Computed values

At the DFT (r2SCAN) level, VRh4Zn3 (Pmmm) shows a relative change in magnetic moment per unit volumetric strain, (dM/M)/(dV/V) of 3.30 and a bulk modulus under hydrostatic loading of 202 GPa.
At the DFT (r2SCAN) level, LaYMn2Si2 (P4mm) shows a relative change in magnetic moment per unit volumetric strain, (dM/M)/(dV/V) of 0.53 and a bulk modulus under hydrostatic loading of 73.1 GPa.